| Formula | Symmetry | System | Method | Remark | Result |
|---|---|---|---|---|---|
| P63/mmc LaSeF(10-10) on F-43m CuCl(110) | - | - | r²SCAN+rVV10 | - | work of separation 0.280 J/m²; shortest distance across 2.21 Å; interface dipole -0.285 eV |
| Sc4PAs3 | Cmmm | +3% uniaxial strain along [010] | r2SCAN meta-GGA | without LO-TO splitting | highest zone-center phonon 294 cm⁻¹ |
| Ga4IrMg | C2/m | - | r2SCAN meta-GGA | - | states at the Fermi level 0.24 per eV per atom |
| ZrHfO4 | Pc | oxygen–zirconium divacancy (V(O)–V(Zr)), chemically ordered alloy | HSE06 hybrid DFT | v_O–v_Zr(-6) may not be converged; v_Zr can rearrange into a lower defect | binding energy (positive if they attract) (Fermi level at the conduction band's bottom) -0.49 eV |